PdCaO3 in P63/mmc
functional: HSE06+BSE
energy of the lowest bright exciton: 3.081 eV

C6Br4O6Ru2 in C2/m, +3.6% shear strain between [100] and [010]
functional: HSE06+BSE
energy of the lowest bright exciton: 2.328 eV

RbPbRhF6 in F-43m
functional: G0W0+BSE
energy of the lowest bright exciton: 3.261 eV